Computed values

## HfMoSi (#62)
r²SCAN results
unit cell volume: 197.4 Å³
number of atoms in the cell: 12

## CaCoRuSi2 (#129)
r²SCAN results
cell volume V: 157.0 Å³
number of formula units Z: 2
volume per atom: 15.70 Å³

## CuNiSe2 (P-1)
r²SCAN results
unit cell volume: 143.8 Å³
number of formula units Z: 2

## Cu2InAlSe3S (P1)
r²SCAN results
volume of the unit cell: 177.1 Å³
number of atoms in the cell: 8
volume per atom: 22.14 Å³

## Ti2CGe MAX phase
AM05 results
volume of the conventional unit cell: 104.0 Å³
number of atoms in the cell: 8

## Li9Mn7O16 (#2)
r²SCAN+U results
volume of the unit cell (Z = 1): 285.1 Å³
volume per atom: 8.910 Å³

## Ti2PdSi2 (#71)
HSE03 results
unit cell volume (Z = 2): 148.3 Å³

## ScNbAs (#129)
PBEsol results
cell volume V (Z = 2): 107.8 Å³

## O (#12)
r²SCAN+D4 results
cell volume V (4 atoms): 58.72 Å³

## Zr6CoAlSb (#174)
MACE-MPA-0 (machine-learned potential) results
cell volume (9 atoms): 185.7 Å³
volume per atom: 20.63 Å³

## K2CdTiO4 (#82)
vdW-DF3-opt2 results
unit cell volume: 274.5 Å³
number of formula units Z: 2

## RbKCu2O2 (Amm2)
r²SCAN results
volume of the unit cell: 269.6 Å³
number of formula units Z: 2

## Y2ScNiCu2Al3 (#38)
SevenNet-l3i5 (machine-learned potential) results
unit cell volume: 324.6 Å³
number of atoms in the cell: 18

## CsLiMgS2 (#119)
r²SCAN results
cell volume V (10 atoms): 249.0 Å³

## ScWN3 (#161)
r²SCAN results
unit cell volume (hexagonal axes): 346.5 Å³
number of atoms in the cell: 30

## (NH4)3KSn4F12 (P1)
HSEsol results
cell volume V: 403.2 Å³
number of atoms in the cell: 32

## marcasite-type FeSe2
r²SCAN results
conventional cell volume (6 atoms): 98.70 Å³
volume per atom: 16.45 Å³

## Ba4GeSiS8 (#26)
r²SCAN results
cell volume V (28 atoms): 757.1 Å³

## Mg2CdCaS4 (#8)
PET-MAD-S 1.6 (machine-learned potential) results
conventional cell volume (Z = 2): 405.3 Å³

## Ge3C (#31)
PET-OMAD-S (machine-learned potential) results
unit cell volume: 134.3 Å³
number of atoms in the cell: 8

## D03 Fe3Co
r²SCAN results
unit cell volume: 182.9 Å³
number of atoms in the cell: 16

## Nb4Ag3 (P6/mmm)
PET-MAD-S 1.6 (machine-learned potential) results
cell volume (Z = 1): 123.1 Å³
volume per atom: 17.58 Å³

## CuZn4O5 (#82)
r²SCAN+U results
unit cell volume (Z = 2): 232.8 Å³

## Sn2Si3C4Ge (#156)
HSE06 results
conventional cell volume: 143.8 Å³
number of atoms in the cell: 10

## TiS2 (#164)
PBE+D3(BJ) results
unit-cell volume (Z = 1): 53.96 Å³

## Al5O6(AsO4) (#1)
r²SCAN results
cell volume: 309.4 Å³
number of atoms in the cell: 32

## C18H10Te4 (P-1)
rVV10 results
unit cell volume: 413.8 Å³
number of formula units Z: 1
volume per atom: 12.93 Å³

## Mo2Ru4CuAl (#166)
PBEsol results
volume of the unit cell (hexagonal axes, Z = 3): 328.1 Å³

## rutile NbO2 (#136)
r²SCAN results
conventional cell volume (6 atoms): 70.62 Å³

## Fe4GaZn (#2)
HSEsol results
unit cell volume (6 atoms): 73.52 Å³

## Hf2VSnS8 (P2/m)
r²SCAN+D3(BJ) results
conventional cell volume (Z = 1): 259.6 Å³

## TiSe2 (#136)
CHGNet 0.3.0 (machine-learned potential) results
cell volume (6 atoms): 138.8 Å³